Computed values

Task: estimate the SevenNet-0 (machine-learned potential) result for Ga2Al2B3P7 (space group Imm2).
Answer: Debye temperature from elastic wave velocities 430.1 K

Q: What does r2SCAN+rVV10 give for S8Sn3Te (space group R-3m)?
A: The enthalpy of formation is -0.4 eV per atom.

Task: estimate the DFT (r2SCAN) result for neutral interstitial P in P3Ti4 (space group I-43d) (28-atom cell, P-rich).
Answer: E_f 4.1 eV

Q: What does DFT (r2SCAN) give for BaGe7Lu6O24 (space group P21/m)?
A: The enthalpy of formation is -2.8 eV per atom.

Task: estimate the DFT (r2SCAN) result for GaAlIn3BP6 (space group Cm).
Answer: enthalpy of formation -0.3 eV per atom

Task: estimate the DFT (r2SCAN) result for HfTi2Ni3PdAs4 (space group Pm).
Answer: enthalpy of formation -0.7 eV per atom

Task: estimate the r2SCAN+rVV10 result for a 2D sheet of AlCl3 (space group R-3) (2 layers).
Answer: cleavage energy 0.2 J m⁻²

Q: What does DFT (r2SCAN) give for B4EuO7 (space group Pmn21)?
A: The C11 is 306 GPa, the C12 is 87.4 GPa, the C13 is 69.8 GPa, the C22 is 352 GPa, the C23 is 60.7 GPa and the C33 is 376 GPa.